First-principles data

orthorhombic strontium indium sulfide (space group Cmcm)
functional: r2SCAN
energy above hull (E_hull): 50 meV/atom
atomisation energy per atom: 3.87 eV atom⁻¹
crystal density: 4.63 g/cc

CuCoS2 (space group R-3m)
functional: r2SCAN
energy above hull (E_hull): 60 meV/atom
atomisation energy per atom: 4.02 eV atom⁻¹
crystal density: 4.82 g/cc

monoclinic NaIrF5 (space group C2/c)
functional: r2SCAN
energy above hull (E_hull): 6 meV/atom
atomisation energy per atom: 3.89 eV atom⁻¹
crystal density: 5.01 g/cc
energy of formation including the spin-orbit interaction: -2.111 eV atom⁻¹
cohesive energy including spin-orbit coupling: 3.81 eV atom⁻¹

monoclinic TlAg2CrCl8 (space group P2/m)
functional: r2SCAN+U+rVV10
energy above hull (E_hull): 30 meV/atom
crystal density: 4.45 g/cc
energy of formation including the spin-orbit interaction: -0.929 eV atom⁻¹

cubic MgTaOsAl (space group F-43m)
functional: r2SCAN
energy above hull (E_hull): 54 meV/atom
atomisation energy per atom: 5.70 eV atom⁻¹
crystal density: 11.34 g/cc
energy of formation including the spin-orbit interaction: -0.359 eV atom⁻¹

C12H4O2S5 (space group P-1)
functional: r2SCAN+rVV10
energy above hull (E_hull): 327 meV/atom
atomisation energy per atom: 5.30 eV atom⁻¹
crystal density: 1.93 g/cc

cubic Na6NiBr6Cl2 (space group Fm-3m)
functional: r2SCAN+U+rVV10
energy above hull (E_hull): 24 meV/atom
crystal density: 3.28 g/cc

Sr2ScSbO6 (space group I4/m)
functional: r2SCAN
energy above hull (E_hull): 0.0 meV/atom
atomisation energy per atom: 5.68 eV atom⁻¹
crystal density: 5.58 g/cc
energy of formation including the spin-orbit interaction: -2.959 eV atom⁻¹
experimental value: Sr2ScSbO6 (tetragonal): density 5.49 g/cm³

monoclinic RbCr3O8 (space group C2/m)
functional: r2SCAN+U
energy above hull (E_hull): 0.0 meV/atom
crystal density: 3.28 g/cc

BaAgMgF7 (space group P21/c)
functional: r2SCAN
energy above hull (E_hull): 31 meV/atom
atomisation energy per atom: 4.17 eV atom⁻¹
crystal density: 4.90 g/cc

monoclinic TlRu(SO4)2 (space group C2/m)
functional: r2SCAN
energy above hull (E_hull): 7 meV/atom
atomisation energy per atom: 4.38 eV atom⁻¹
crystal density: 4.79 g/cc
energy of formation including the spin-orbit interaction: -1.279 eV atom⁻¹

Ca4Mg3H14 (space group P-62m)
functional: r2SCAN
energy above hull (E_hull): 1 meV/atom
atomisation energy per atom: 2.70 eV atom⁻¹
crystal density: 1.79 g/cc

orthorhombic CsKAsP2 (space group Fmmm)
functional: r2SCAN+rVV10
energy above hull (E_hull): 6 meV/atom
atomisation energy per atom: 2.95 eV atom⁻¹
crystal density: 3.29 g/cc

orthorhombic thallium manganese chloride (space group Pnma)
functional: r2SCAN+U
energy above hull (E_hull): 9 meV/atom
crystal density: 4.80 g/cc
energy of formation including the spin-orbit interaction: -1.436 eV atom⁻¹
experimental value: TlMnCl3 (phase not stated): density 4.76 g/cm³ (immersion in toluene)

monoclinic HgAu2Cl8 (space group C2/c)
functional: r2SCAN+rVV10
energy above hull (E_hull): 0.0 meV/atom
atomisation energy per atom: 2.29 eV atom⁻¹
crystal density: 5.02 g/cc
energy of formation including the spin-orbit interaction: -0.582 eV atom⁻¹

Tl4CdPu3O12 (space group Im-3m)
functional: r2SCAN
energy above hull (E_hull): 93 meV/atom
atomisation energy per atom: 4.65 eV atom⁻¹
crystal density: 9.81 g/cc
energy of formation including the spin-orbit interaction: -2.021 eV atom⁻¹

Fr2TlGaCl6 (space group Fm-3m)
functional: r2SCAN+rVV10
energy above hull (E_hull): 21 meV/atom
crystal density: 4.99 g/cc
energy of formation including the spin-orbit interaction: -1.753 eV atom⁻¹

monoclinic NiMnV4O12 (space group C2)
functional: r2SCAN+U
energy above hull (E_hull): 1 meV/atom
crystal density: 3.47 g/cc

tetragonal RbLiZn2O3 (space group P42/mnm)
functional: r2SCAN
energy above hull (E_hull): 0.0 meV/atom
atomisation energy per atom: 3.65 eV atom⁻¹
crystal density: 4.96 g/cc

tetragonal Fr2MnCl5 (space group I4mm)
functional: r2SCAN+U+rVV10
energy above hull (E_hull): 23 meV/atom
crystal density: 4.12 g/cc
energy of formation including the spin-orbit interaction: -1.803 eV atom⁻¹

Sr2CuPoO6 (space group I4/m)
functional: r2SCAN
energy above hull (E_hull): 36 meV/atom
atomisation energy per atom: 4.48 eV atom⁻¹
crystal density: 6.82 g/cc
energy of formation including the spin-orbit interaction: -1.735 eV atom⁻¹

monoclinic silica (space group Cc)
functional: r2SCAN
energy above hull (E_hull): 8 meV/atom
atomisation energy per atom: 6.46 eV atom⁻¹
crystal density: 2.22 g/cc
experimental value: density 2.3 g/cm³ (tridymite); SiO2 (phase not stated): cohesive energy 1864.9 kJ/mol (standard enthalpy of atomization)

CaMnTeO6 (space group P312)
functional: r2SCAN+U
energy above hull (E_hull): 0.0 meV/atom
crystal density: 4.74 g/cc
energy of formation including the spin-orbit interaction: -2.045 eV atom⁻¹

monoclinic C16H15NOS (space group Cc)
functional: r2SCAN+rVV10
energy above hull (E_hull): 166 meV/atom
atomisation energy per atom: 5.05 eV atom⁻¹
crystal density: 1.43 g/cc

monoclinic Cu3Cr(PO4)4 (space group Pm)
functional: r2SCAN
energy above hull (E_hull): 92 meV/atom
atomisation energy per atom: 4.86 eV atom⁻¹
crystal density: 3.62 g/cc

orthorhombic FrMgGaF6 (space group Imma)
functional: r2SCAN
energy above hull (E_hull): 0.0 meV/atom
crystal density: 5.26 g/cc
energy of formation including the spin-orbit interaction: -3.315 eV atom⁻¹

monoclinic NbTeBr3 (space group P2/c)
functional: r2SCAN+rVV10
energy above hull (E_hull): 0.0 meV/atom
atomisation energy per atom: 3.65 eV atom⁻¹
crystal density: 5.13 g/cc
energy of formation including the spin-orbit interaction: -0.901 eV atom⁻¹

orthorhombic AgSe3I (space group Pmna)
functional: r2SCAN+rVV10
energy above hull (E_hull): 0.0 meV/atom
atomisation energy per atom: 2.66 eV atom⁻¹
crystal density: 5.50 g/cc
energy of formation including the spin-orbit interaction: -0.112 eV atom⁻¹

triclinic Na3LiRuO5 (space group P-1)
functional: r2SCAN
energy above hull (E_hull): 0.0 meV/atom
atomisation energy per atom: 4.12 eV atom⁻¹
crystal density: 3.87 g/cc

rhombohedral PaNpO4 (space group R-3m)
functional: r2SCAN
remark: One compound that might be among its lowest competing phases, Pa4NpO10 (structure by analogy, space group C2/m, with 30 atoms in its primitive cell), went uncalculated, so the energy above the hull may be too low
energy above hull (E_hull): 0.0 meV/atom

triclinic Li3Mn2(HP2O7)(P2O7) (space group P1)
functional: r2SCAN+U
energy above hull (E_hull): 36 meV/atom
crystal density: 2.87 g/cc

triclinic NaCeCu2Cl8 (space group P-1)
functional: r2SCAN+U
energy above hull (E_hull): 95 meV/atom
crystal density: 2.99 g/cc